First-principles data

r2SCAN gives CuMnHfS4 (space group Imma) a vibrational entropy (50 K) of 22.4 J/(mol K), a vibrational entropy (100 K) of 69.3 J/(mol K), a vibrational entropy (200 K) of 154.0 J/(mol K), a vibrational entropy (298 K) of 214.2 J/(mol K), a vibrational entropy (600 K) of 330.4 J/(mol K) and a vibrational entropy (1000 K) of 418.6 J/(mol K).
r2SCAN+rVV10 predicts that amorphous Al0.37Si0.34La0.29O1.67 (remark: a learned potential made the glass) has a vibrational entropy at 300 K of 2.06 k_B per atom and a zero-point energy of 85.1 meV/atom.
r2SCAN+rVV10 predicts that Y5NiSb2 (space group Pnma) has an energy above hull of 0.0 meV/atom, a cohesive energy of 4.88 eV/atom, a states at Fermi level of 0.53 per eV per atom, an unenhanced Sommerfeld coefficient of 9.92 mJ/(mol K²), a density of 5.87 g/cm³ and a formation energy with spin-orbit coupling of -0.856 eV/atom.
r2SCAN gives Hf2NbB6 (space group P6/mmm) an energy above hull of 5 meV/atom, a cohesive energy of 7.22 eV/atom, a states at Fermi level of 0.20 per eV per atom, an unenhanced Sommerfeld coefficient of 4.32 mJ/(mol K²), a density of 9.84 g/cm³ and a formation energy with spin-orbit coupling of -0.961 eV/atom.
r2SCAN predicts that V4Mo2In3C3 (space group C2/c) has an energy above hull of 90 meV/atom, a cohesive energy of 5.31 eV/atom, a states at Fermi level of 0.62 per eV per atom, an unenhanced Sommerfeld coefficient of 17.6 mJ/(mol K²) and a density of 7.83 g/cm³.
PBEsol+DMFT predicts that Pt10NiPd (space group P2/m) has an electronic heat capacity coefficient γ of 39.89 mJ/(mol K²).
PBEsol, harmonic, at constant volume predicts that KSmO2 (space group P63/mmc) has a harmonic heat capacity at 298 K by PBEsol of 87.6 J/(mol K).
r2SCAN gives Ag4ZnAl2 (space group R-3m) an energy above hull of 76 meV/atom, a cohesive energy of 2.85 eV/atom, a states at Fermi level of 0.26 per eV per atom, an unenhanced Sommerfeld coefficient of 4.34 mJ/(mol K²) and a density of 7.62 g/cm³.
r2SCAN predicts that TaFe4Rh (space group F-43m) has an energy above hull of 67 meV/atom, a cohesive energy of 5.46 eV/atom, a states at Fermi level of 1.09 per eV per atom, an unenhanced Sommerfeld coefficient of 15.36 mJ/(mol K²), a density of 10.86 g/cm³ and a formation energy with spin-orbit coupling of -0.115 eV/atom.
r2SCAN+U predicts that MgFeV(P2O7)2 (space group P1) has a vibrational entropy (50 K) of 17 J/(mol K), a vibrational entropy (100 K) of 71 J/(mol K), a vibrational entropy (200 K) of 200 J/(mol K), a vibrational entropy (298 K) of 315 J/(mol K), a vibrational entropy (600 K) of 592 J/(mol K) and a vibrational entropy (1000 K) of 834 J/(mol K).
PBEsol+DMFT predicts that MgPd5Ag2 (space group I4/mmm) has an electronic heat capacity coefficient γ of 7.728 mJ/(mol K²).
PBEsol+DMFT gives ordered VW0.5Mo0.5 (space group Fm-3m) an electronic heat capacity coefficient γ of 3.546 mJ/(mol K²).
r2SCAN predicts that Ni2Zn3 (space group R-3m) has an energy above hull of 44 meV/atom, a cohesive energy of 2.93 eV/atom, a states at Fermi level of 0.30 per eV per atom, an unenhanced Sommerfeld coefficient of 3.50 mJ/(mol K²) and a density of 8.66 g/cm³.
PBEsol+DMFT gives Au4Ni3 (space group I4/mmm) an electronic heat capacity coefficient γ of 35.952 mJ/(mol K²).
r2SCAN+rVV10 gives Ba5La3Se8 (space group R-3m) an energy above hull of 33 meV/atom, a cohesive energy of 5.16 eV/atom, a states at Fermi level of 0.39 per eV per atom, an unenhanced Sommerfeld coefficient of 14.7 mJ/(mol K²) and a density of 5.55 g/cm³.
r2SCAN gives K3FeO2 (space group P41212) a vibrational entropy (50 K) of 30.6 J/(mol K), a vibrational entropy (100 K) of 84.0 J/(mol K), a vibrational entropy (200 K) of 162.6 J/(mol K), a vibrational entropy (298 K) of 214.8 J/(mol K), a vibrational entropy (600 K) of 313.2 J/(mol K) and a vibrational entropy (1000 K) of 388.2 J/(mol K).
PET-OMAD-S (machine-learned potential) gives SrBe2PAs (space group I4mm) a lowest optical phonon at the zone centre (negative if imaginary) of 100.0 cm⁻¹, a mean linear thermal expansion coefficient at 300 K of 11.13 10⁻⁶/K, a thermal expansion coefficient across the c axis at 300 K of 22.69 10⁻⁶/K, a thermal expansion coefficient along the c axis at 300 K of -12.00 10⁻⁶/K, a mean Grüneisen parameter at 300 K of 1.161 and a heat capacity at constant pressure at 300 K of 107.60 J/(mol K).
PBEsol+DMFT gives Sc2Co3In (space group P63/mmc) an electronic heat capacity coefficient γ of 41.292 mJ/(mol K²).
r2SCAN gives Ca2AuGe (space group P21/m) an energy above hull of 50 meV/atom, a cohesive energy of 3.62 eV/atom, a states at Fermi level of 0.46 per eV per atom, an unenhanced Sommerfeld coefficient of 4.36 mJ/(mol K²), a density of 5.76 g/cm³ and a formation energy with spin-orbit coupling of -0.763 eV/atom.
PBEsol+DMFT predicts that a (10-10)-oriented surface of YPd2Si (space group P63/mmc) (7.3 Å film) has an electronic heat capacity coefficient γ of 6.432 mJ/(mol K²).
r2SCAN gives Mg6CdIn (space group P-6m2) an energy above hull of 0.0 meV/atom, a cohesive energy of 1.81 eV/atom, a states at Fermi level of 0.34 per eV per atom, an unenhanced Sommerfeld coefficient of 6.48 mJ/(mol K²) and a density of 3.55 g/cm³.
r2SCAN predicts that Sr3LaAl8 (space group P3m1) has an energy above hull of 40 meV/atom, a cohesive energy of 3.49 eV/atom, a states at Fermi level of 0.50 per eV per atom, an unenhanced Sommerfeld coefficient of 14.0 mJ/(mol K²) and a density of 3.66 g/cm³.
PBEsol+DMFT at 600 K with a fixed double counting gives Ti3VNi2 (space group Fd-3m) (double counting: fixed, bands: pbesol, kelvin: 600) a magnetic ions' share of the states at the poorer edge of the gap by DMFT, taken as 0 if there is no gap or a wide band sets it of 0.00 % and an electronic heat capacity coefficient by DMFT of 25.2 mJ/(mol K²).
PBEsol+DMFT gives WCo4Pt (space group F-43m) an electronic heat capacity coefficient γ of 45.678 mJ/(mol K²).
r2SCAN gives Ca2Au4Zn3 (space group Cmce) an energy above hull of 6 meV/atom, a cohesive energy of 3.06 eV/atom, a states at Fermi level of 0.31 per eV per atom, an unenhanced Sommerfeld coefficient of 6.66 mJ/(mol K²), a density of 10.16 g/cm³ and a formation energy with spin-orbit coupling of -0.594 eV/atom.
r2SCAN gives ThMgPd2Ge2 (space group P-3m1) an energy above hull of 0.0 meV/atom, a cohesive energy of 4.71 eV/atom, a states at Fermi level of 0.50 per eV per atom, an unenhanced Sommerfeld coefficient of 7.14 mJ/(mol K²), a density of 9.00 g/cm³ and a formation energy with spin-orbit coupling of -0.776 eV/atom.
r2SCAN+rVV10 predicts that Sc3In3ZrSe8 (space group R-3m) has a vibrational entropy (50 K) of 100 J/(mol K), a vibrational entropy (100 K) of 250 J/(mol K), a vibrational entropy (200 K) of 468 J/(mol K), a vibrational entropy (298 K) of 609 J/(mol K), a vibrational entropy (600 K) of 864 J/(mol K) and a vibrational entropy (1000 K) of 1054 J/(mol K).
PBEsol+DMFT gives a thin (110)-oriented layer of Ti2WRh (about 9 Å thick) an electronic heat capacity coefficient γ of 9.232 mJ/(mol K²).
r2SCAN, harmonic, at constant volume gives Ti6C5 (space group C2/m) (element: C) a harmonic heat capacity at 298 K by r2SCAN of 191 J/(mol K).
r2SCAN predicts that Ti5Ga2Si (space group I4/mcm) has an energy above hull of 79 meV/atom, a cohesive energy of 4.75 eV/atom, a states at Fermi level of 0.68 per eV per atom, an unenhanced Sommerfeld coefficient of 12.80 mJ/(mol K²) and a density of 5.22 g/cm³.
r2SCAN gives Mg3RhZn8 (space group R3m) an energy above hull of 40 meV/atom, a cohesive energy of 2.08 eV/atom, a states at Fermi level of 0.21 per eV per atom, an unenhanced Sommerfeld coefficient of 5.8 mJ/(mol K²) and a density of 6.43 g/cm³.
r2SCAN predicts that ErAuAl (space group Pnma) (remark: 4f levels left out) has an energy above hull of 0.0 meV/atom, a states at Fermi level of 0.48 per eV per atom, an unenhanced Sommerfeld coefficient of 3.42 mJ/(mol K²), a density of 10.73 g/cm³ and a formation energy with spin-orbit coupling of -0.894 eV/atom.